Calculated properties

La₃Zn₂Ga in #65 / DFT-r2SCAN (remark: metallic, and in good metals electrons carry most of the heat) / ratio of bulk modulus to shear modulus: 2.07 / longitudinal speed of sound: 3.55 km s⁻¹ / shear sound velocity: 1.92 km s⁻¹ / average speed of sound: 2.14 km s⁻¹ / Debye temperature: 214 K / κ_min: 0.46 W/(m·K)
Ti₂PbC MAX phase / DFT-r2SCAN / electric field gradient Vzz at C: 0.15 ×10²¹ V/m² / quadrupole asymmetry parameter for carbon: 0.00
BaLa₂MgS₅ in #140, +2% uniaxial strain along [110], other dimensions held / DFT-r2SCAN / mean nearest-neighbour (NN) spacing: 2.665 Å / minimum distance from Ba to its nearest neighbors: 3.462 Å / d_max from Ba to its first coordination shell: 3.499 Å
Pd₇CuAg₄ in #164 / DFT-r2SCAN / mean net atomic charge of Pd from Bader analysis: -0.10 e / mean net atomic charge of Cu from Bader analysis: 0.25 e / mean net atomic charge of Ag from Bader analysis: 0.12 e
Ti₂MoNi in #225, on the lattice of Ti2MoAl / DFT-HSE06 / density of electronic states g(E) within roughly 0.2 eV on either side of the Fermi level: 0.344 states/eV per atom / largest atomic spin magnetic moment: 0.005 Bohr magnetons
C₈H₈N₆O₁₂ in #2 / r2SCAN+rVV10 / distance to the convex hull: 628 meV per atom / cohesive energy Ec: 4.49 eV per atom / density: 1.75 g/cm3
titanium nitride (100)/lead zirconate (001) contact / r2SCAN+rVV10 with HSE06 band edges (remark: this method failed a lab check: a barrier's change between two metals on one substrate) / Schottky barrier Φn: 0.15 eV / Schottky barrier Φp: 3.38 eV
ordered MgSe₀.₅Te₀.₅ in #123 / PET-MAD-S 1.6 (machine-learned potential) / arithmetic mean of the Voigt and Reuss shear moduli: 36.43 GPa / E_Hill: 89.22 GPa / C11: 101.8 GPa / C12: 29.74 GPa / C13: 29.30 GPa / C33: 105.3 GPa
gray As in R-3m, at 0.5 GPa / rev-vdW-DF2 / density of electronic states g(E) within roughly 0.2 eV on either side of the Fermi level: 0.070 states/eV per atom
Ag2GaS3 in Imm2 / DFT-r2SCAN / interband contribution to ε2 at 0.5 eV: 17 / interband contribution to ε2 at 0.75 eV: 24 / interband contribution to ε2 at 1 eV: 6.6 / interband contribution to ε2 at 1.25 eV: 3.5 / interband contribution to ε2 at 1.5 eV: 0.70 / interband contribution to ε2 at 2 eV: 0.74
Li₃TiV₄O₈ in #12 / DFT-HSE06 / max abs(m) in V atomic spheres: 2.06 Bohr magnetons
titanium nitride (001)/disilicon dinitride oxide (110) (sinoite type) / r2SCAN+rVV10 with HSE06 band edges / Schottky barrier Φn: 3.96 eV
RbKCdSn in #38 / DFT-r2SCAN / electron effective mass along the a axis: 0.31 m0 / effective mass of electrons along the crystallographic b axis: 0.62 m0 / me* along c: 1.6 m0
PtNi₃O₆ in #146, +3% biaxial strain in the (0001) plane / DFT-PBEsol (remark: without LO-TO splitting) / maximum zone-center phonon frequency (no LO-TO splitting): 580 1/cm
TiPtAl in #194, +1.2% uniaxial strain along [11-20] / PET-MAD-S 1.6 (machine-learned potential) / strain energy: 1.300 meV per atom / applied uniaxial stress (σ > 0 for tension): 2.207 GPa
Nb₄GeC₂Sb in #187 / DFT-r2SCAN / absorption cross section per unit volume of a small sphere in water from 400 to 700 nm: 13 μm²/μm³ / absorption cross section per unit volume of a small sphere in water from 700 to 1350 nm: 4.5 μm²/μm³
La₃Si₆N₁₁ in #100, La 3d level, reference: fcc lanthanum, in space group 225 / DFT-r2SCAN / initial-state component of the XPS chemical shift: -2.08 eV
RbBi₃S₅ in #62 / r2SCAN+rVV10 / rms vibrational amplitude of rubidium along a single axis at T = 0 K: 0.060 Å / rms vibrational amplitude of bismuth along a single axis at T = 0 K: 0.038 Å / rms vibrational amplitude of sulfur along a single axis at T = 0 K: 0.057 Å
YNi₂Ir₃ in #191 / DFT-r2SCAN / DOS at the Fermi level: 0.77 per eV per atom
Mg₂CdZn₄O₇ in #160 / DFT-r2SCAN / reciprocal of the direction-averaged inverse hole effective mass: 0.764 m0
Zr₃TaAu₈ in #71 / SevenNet-0 (machine-learned potential) (remark: without LO-TO splitting) / maximum zone-center phonon frequency (no LO-TO splitting): 185 1/cm
iron monoaluminide (FeAl) in #123, at 300 K / DFT-r2SCAN / median free path ℓ of the phonons that carry heat: 11 nm / thermal-conductivity-weighted median phonon group velocity: 4.1 km s⁻¹ / median relaxation time of heat-carrying phonons: 2.5 ps
Fe₅IrPt₄ in #47 / DFT-r2SCAN / E_f: -0.3 eV per atom
YAgTe₂ in #113 / r2SCAN and r2SCAN+rVV10 / no: 3.167 / n (E ∥ c): 3.025